DFT results

Al$_4$CePu [F$\bar{4}$3m, no. 216] | r2SCAN | ε$_2$^inter(3 eV): 17 | ε$_2$^inter(5 eV): 9.0
Pd$_5$Sc$_6$ [Cmmm, no. 65] | r2SCAN | ε$_2$^inter(3 eV): 5.6 | ε$_2$^inter(5 eV): 13